Simulation summary

r²SCAN with the coupling to phonons predicts that La4Ir2I3 in P-3m1 has an electronic specific heat coefficient γ calculated with r2SCAN of 24.01 mJ/(mol K²).

r²SCAN with the coupling to phonons predicts that TbScSe2 in C2/m has an electronic specific heat coefficient γ calculated with r2SCAN of 11.13 mJ/(mol K²).

r²SCAN with the coupling to phonons gives Mo5Ge2As2 in C2/m an electronic specific heat coefficient γ calculated with r2SCAN of 8.81 mJ/(mol K²).

r²SCAN with the coupling to phonons predicts that KCuSn2 in Cmcm has an electronic specific heat coefficient γ calculated with r2SCAN of 2.97 mJ/(mol K²).

r²SCAN with the coupling to phonons predicts that MgMo2N3 in P63/mmc has an electronic specific heat coefficient γ calculated with r2SCAN of 3.72 mJ/(mol K²).